Computed values

Within r2SCAN, Li2ZrN2 (P-3m1) (at 600 K) is found to have a frequency below which phonons contribute 50% of κL of 121 cm-1 and a frequency below which phonons contribute 90% of κL of 388 cm-1.
Within PBEsol, Ti at the Hg position in tiemannite (HgSe) (1 in 16) is found to have a substitution energy E_sub of -0.94 eV.
HfRh2Zn (No. 71) was studied in HSE12, where its theoretical band gap equals 0.00 eV.
Mg6GaSn (No. 123) was studied in r2SCAN, where its D(EF) equals 0.35 per eV per atom.
Within EAM (force field), TiAu4 (Pnma) (-0.75% biaxial strain in the (001) plane) is found to have a ΔE vs. the undeformed cell of 0.856 meV atom⁻¹ and a mean in-plane stress (negative in compression) of -1.022 GPa.
TlYCdCl6 (No. 163) was studied in r2SCAN+rVV10, where its energy above the ground-state hull equals 38 meV atom⁻¹, its cohesive energy equals 3.70 eV atom⁻¹, its ρ_calc equals 3.77 g/cm³ and its formation enthalpy with spin-orbit coupling equals -1.914 eV atom⁻¹.
Within r2SCAN+rVV10, LiTlIn2I4 (No. 10) is found to have an electron DOS effective mass of 0.41 m0, a 300 K effective density of conduction-band states NC of 6.5e+18 cm⁻³, an energy difference between the first and second conduction bands of 0.05 eV, a valence-band hole effective mass of 0.29 m0, a density of states effective mass of holes of 0.28 m0 and an effective DOS Nv (T = 300 K) of 3.7e+18 cm⁻³.
Within rev-vdW-DF2, a film, in (110) orientation, of MoO2 (about 10 Å thick, with S for the outermost O) is found to have a near-Fermi-level density of states (DOS, window half-width ≈ 0.2 eV) of 0.560 states/eV per atom.
monolayer HfS2 on Zn(0001) was studied in r2SCAN+rVV10, where its work per unit area to rigidly separate the interface equals 0.438 J m-2, its interlayer distance equals 3.019 angstrom, its work function Φ of the contact equals 4.432 eV and its shift of the vacuum level caused by the 2D overlayer equals 0.675 eV.
Within r2SCAN, BaNiN (P4/mmm) is found to have a number of 5p electrons per barium atom in filled states of 6.0, a barycentre of the filled part of the Ba 5p band referenced to the Fermi energy of -13.49 eV, a number of 3d electrons per nickel atom in filled states of 8.6, a barycentre of the filled part of the Ni 3d band referenced to the Fermi energy of -2.27 eV, a number of 2p electrons per nitrogen atom in filled states of 4.4 and a barycentre of the filled part of the N 2p band referenced to the Fermi energy of -3.84 eV.
Pb2ZnSSe2 (No. 44) was studied in HLE16, where its harmonic average of the effective mass of holes over crystal directions equals 0.970 m0.
Within r2SCAN + spin-orbit coupling, free holes in BiO(NO3) (No. 39) (remark: The holes are so heavy that they may hop rather than move in bands, which the calculation assumes) is found to have a Seebeck coefficient S at T = 900 K and doping concentration 1e+18 cm⁻³ of 861 uV/K, a Seebeck coefficient S at T = 900 K and doping concentration 1e+19 cm⁻³ of 663 uV/K, a Seebeck coefficient S at T = 900 K and doping concentration 1e+20 cm⁻³ of 464 uV/K and a Seebeck coefficient S at T = 900 K and doping concentration 1e+21 cm⁻³ of 264 uV/K.
Within PBEsol, Li3TaSe2Te2 (No. 35) (+1.5% uniaxial strain along [010]) is found to have a wavenumber of the lowest-lying optical phonon at the Brillouin zone centre (negative if imaginary) of 34.23 cm-1, a ⟨ε∞⟩ of 4.008 and a mean long-wavelength refractive index of 2.002.
Within r2SCAN, LaIr4In2Ge4 (No. 121) is found to have a lightness (L*) of 75, an a* value of -6, a CIE 1976 b* coordinate of 0.00 and a metric chroma C*ab of 6.
Y2Ni3GaSi4 (No. 115) was studied in r2SCAN, where its principal EFG component Vzz at the Y site equals 4.67 ×10²¹ V/m², its Y quadrupolar asymmetry parameter ηQ equals 0.37, its principal EFG component Vzz at the Ga site equals -3.49 ×10²¹ V/m², its Ga quadrupolar asymmetry parameter ηQ equals 0.00, its magnitude of CQ(Ga) equals 14.4 MHz and its highest zero-field quadrupole resonance frequency of the Ga nuclei equals 7.22 MHz.
Within r2SCAN shifted to the HSE06 gap, BiCuHfS4 (No. 74) is found to have a na(589 nm) of 3.73, a nb(589 nm) of 3.33 and a real part of the refractive index for E ∥ c at 589 nm of 3.64.
Within PBEsol, Sc2Se (P63mc) (on the lattice of Sc2S) (remark: without LO-TO splitting) is found to have an ω_max(Γ) of 295 cm-1.
Sc3P2 (No. 62) was studied in r2SCAN, where its magnetic moment per atom equals 0.00 μB/atom.
Within r2SCAN, Y2AgF7 (No. 166) is found to have a mean vibrational wavenumber of the Ag sublattice of 79 cm-1, a mean vibrational wavenumber of the Y sublattice of 192 cm-1 and a mean vibrational wavenumber of the F sublattice of 268 cm-1.
Ga2AlVO6 (No. 15) (at 300 K) was studied in r2SCAN+U, where its κL,a equals 20 W/(m K), its κL,b equals 22 W/(m K) and its lattice thermal conductivity κl in the c direction equals 28 W/(m K).
a film of Fe2O3(0001) (R-3c) on InP(111)B (F-43m) was studied in r2SCAN+rVV10, where its ideal work of separation equals 1.67 J m-2, its shortest interfacial contact distance equals 2.08 angstrom and its interface dipole Δ equals -1.19 eV.
Within r2SCAN+D4, ErFeO3 (Pnma) (remark: 4f moments left out) is found to have a Fe spin moment of 3.79 Bohr magnetons. As measured, ErFeO3 (Pnma) has an ordered moment of 4.6 μB (orthorhombic perovskite, for Fe, neutron diffraction).
Within r2SCAN, Li6Sr3Ta2O11 (No. 51) is found to have an ε(0) of 13.9.
Within r2SCAN, Pd2Cu6Ge (No. 12) is found to have a lightness (L*) of 82, an a* value of 2, a CIE 1976 b* coordinate of 3 and a metric chroma C*ab of 3.